When the (110) surface of CaPtP [P213] (8.7 Å film) is calculated with PBEsol, the electronic DOS in a window of about ±0.2 eV centered on the Fermi energy is 0.318 states/eV per atom.